First-principles data

AlSc₂Zn₂ in P4/mbm, #127 / DFT (r2SCAN) / cell volume (10 atoms): 184.3 Å³
lacunar spinel GaS₈V₄ in F4̄3m, #216 / DFT-PBEsol / cell volume: 859.3 Å³ / number of formula units Z: 4